- Ni5CoS4 (C2): DFT-PBEsol bulk modulus 155 GPa
- C13H14FIN2 (P-1, #2): r2SCAN+rVV10 bulk modulus 11 GPa
- Sc4Pt5Zn (P4/mmm, #123): DFT-r2SCAN bulk modulus 156 GPa
- Ba3Sb2Se7 (C2/c, #15): r2SCAN+rVV10 bulk modulus 25 GPa
- Co3Ni2Cu2 (C2/m, #12): EAM (force field) bulk modulus 160 GPa
- CdScBi (P4/nmm): MACE-MPA-0 (machine-learned potential) bulk modulus 42 GPa
- AgZnInSe3 (Cm, #8): SOGGA bulk modulus 59 GPa
- CrTi2O6 (C2/m, #12): r2SCAN+U bulk modulus 223 GPa
- Mg4GeS5 (R-3m, #166): DFT-r2SCAN bulk modulus 77 GPa
- Mn3Sc3S8 (C2/m, #12): DFT-r2SCAN bulk modulus 75 GPa
- Ca3Au2Bi (P-3m1, #164): DFT-r2SCAN bulk modulus 42 GPa
- YRh2Pt3 (Cmmm, #65): DFT-r2SCAN bulk modulus 205 GPa
- Nb6ReAl (Pm-3, #200): DFT-PBEsol bulk modulus 202 GPa
- Ca2Rh4GaSn3 (P-4m2, #115): DFT-r2SCAN bulk modulus 107 GPa
- Nb5Hf (C2/m, #12): DFT-PBEsol bulk modulus 163 GPa
- Pt6AgSn (P4/mmm, #123): DFT-r2SCAN bulk modulus 220 GPa
- La2Pd2Au (Cmmm, #65): DFT-r2SCAN bulk modulus 81 GPa
- K8Sb2Se (P3m1): DFT-r2SCAN bulk modulus 14 GPa
- Ba2Sr2BiSbTe (I2_12_12_1, #24): r2SCAN+rVV10 bulk modulus 32 GPa
- Sc3Ni4B4C3 (I4/mmm): DFT-r2SCAN bulk modulus 197 GPa
- MgZnAl6 (Amm2, #38): DFT-r2SCAN bulk modulus 81 GPa
- PdPt2Sn4 (R-3m, #166): DFT-r2SCAN bulk modulus 118 GPa
- FeCo4Ga5 (P4/mmm, #123): DFT-r2SCAN bulk modulus 162 GPa
- Y3MnO6 (Cmc2_1, #36): r2SCAN+U bulk modulus 149 GPa